DFT results

formula & method & remark & result \\
\hline
In$_{0.67}$Al$_{0.33}$O$_{1.5}$ glass & r2SCAN+rVV10 & a learned potential made the glass; this method failed its lab check; its conductivities tend to be low & AF thermal conductivity at 100 K 0.412 W/mK; AF thermal conductivity at 150 K 0.554 W/mK; AF thermal conductivity at 200 K 0.655 W/mK; AF thermal conductivity at 250 K 0.726 W/mK; AF thermal conductivity at 400 K 0.839 W/mK; AF thermal conductivity at 500 K 0.874 W/mK \\
amorphous Si30Zr27Hf24Al19 oxynitride with 31% N & r2SCAN+rVV10 & a learned potential made the glass; this method failed its lab check; its conductivities tend to be low & AF thermal conductivity at 100 K 0.374 W/mK; AF thermal conductivity at 150 K 0.538 W/mK; AF thermal conductivity at 200 K 0.662 W/mK; AF thermal conductivity at 250 K 0.755 W/mK; AF thermal conductivity at 400 K 0.912 W/mK; AF thermal conductivity at 500 K 0.965 W/mK \\
Si$_{0.3}$N$_{0.2}$O$_{0.1}$H$_{0.4}$ glass (ρ = 2.102 g/cm³) & r2SCAN+rVV10 & a learned potential made the glass; this method failed its lab check; its conductivities tend to be low & AF thermal conductivity at 100 K 0.304 W/mK; AF thermal conductivity at 150 K 0.412 W/mK; AF thermal conductivity at 200 K 0.490 W/mK; AF thermal conductivity at 250 K 0.552 W/mK; AF thermal conductivity at 400 K 0.680 W/mK; AF thermal conductivity at 500 K 0.731 W/mK \\
Al$_{0.95}$Ta$_{0.05}$O$_{1.55}$ glass & r2SCAN+rVV10 & a learned potential made the glass; this method failed its lab check; its conductivities tend to be low & AF thermal conductivity at 100 K 0.511 W/mK; AF thermal conductivity at 150 K 0.829 W/mK; AF thermal conductivity at 200 K 1.08 W/mK; AF thermal conductivity at 250 K 1.26 W/mK; AF thermal conductivity at 400 K 1.57 W/mK; AF thermal conductivity at 500 K 1.68 W/mK \\
amorphous Ge34Sb34Se32 & r2SCAN+rVV10 & a learned potential made the glass; this method failed its lab check; its conductivities tend to be low & AF thermal conductivity at 600 K 0.181 W/mK \\
SnO$_{2}$-In$_{2}$O$_{3}$-SiO$_{2}$ glass (29.3 mol% SiO$_{2}$ and 22 mol% In$_{2}$O$_{3}$, balance SnO$_{2}$) & r2SCAN+rVV10 & a learned potential made the glass; this method failed its lab check; its conductivities tend to be low & AF thermal conductivity at 600 K 0.766 W/mK \\
Ta$_{2}$O$_{5}$-Bi$_{2}$O$_{3}$-Al$_{2}$O$_{3}$ glass (29 mol% Bi$_{2}$O$_{3}$ and 10 mol% Al$_{2}$O$_{3}$, balance Ta$_{2}$O$_{5}$) & r2SCAN+rVV10 & a learned potential made the glass; this method failed its lab check; its conductivities tend to be low & AF thermal conductivity at 100 K 0.312 W/mK; AF thermal conductivity at 150 K 0.423 W/mK; AF thermal conductivity at 200 K 0.507 W/mK; AF thermal conductivity at 250 K 0.569 W/mK; AF thermal conductivity at 400 K 0.674 W/mK; AF thermal conductivity at 500 K 0.708 W/mK \\
In$_{2}$O$_{3}$-ZnO-SnO$_{2}$-GeO$_{2}$ glass (31.8 mol% SnO$_{2}$, 17.6 mol% In$_{2}$O$_{3}$ and 16.5 mol% GeO$_{2}$, balance ZnO) & r2SCAN+rVV10 & a learned potential made the glass; this method failed its lab check; its conductivities tend to be low & AF thermal conductivity at 600 K 0.839 W/mK \\
Ga$_{13}$Se$_{55}$Te$_{32}$ glass & r2SCAN+rVV10 & a learned potential made the glass; this method failed its lab check; its conductivities tend to be low & AF thermal conductivity at 100 K 0.127 W/mK; AF thermal conductivity at 150 K 0.133 W/mK; AF thermal conductivity at 200 K 0.135 W/mK; AF thermal conductivity at 250 K 0.136 W/mK; AF thermal conductivity at 400 K 0.138 W/mK; AF thermal conductivity at 500 K 0.138 W/mK \\
Ge$_{48}$S$_{20}$Se$_{32}$ glass & r2SCAN+rVV10 & a learned potential made the glass; this method failed its lab check; its conductivities tend to be low & AF thermal conductivity at 100 K 0.179 W/mK; AF thermal conductivity at 150 K 0.195 W/mK; AF thermal conductivity at 200 K 0.202 W/mK; AF thermal conductivity at 250 K 0.206 W/mK; AF thermal conductivity at 400 K 0.210 W/mK; AF thermal conductivity at 500 K 0.211 W/mK \\
Si$_{0.53}$Al$_{0.47}$O$_{x}$N$_{y}$ glass (N/(N+O) = 0.37) & r2SCAN+rVV10 & a learned potential made the glass; this method failed its lab check; its conductivities tend to be low & AF thermal conductivity at 600 K 1.57 W/mK \\
In$_{2}$O$_{3}$-Al$_{2}$O$_{3}$-SiO$_{2}$-SnO$_{2}$ glass (17.9 mol% Al$_{2}$O$_{3}$, 10.7 mol% SiO$_{2}$ and 10.7 mol% SnO$_{2}$, balance In$_{2}$O$_{3}$) & r2SCAN+rVV10 & a learned potential made the glass; this method failed its lab check; its conductivities tend to be low & AF thermal conductivity at 600 K 0.856 W/mK \\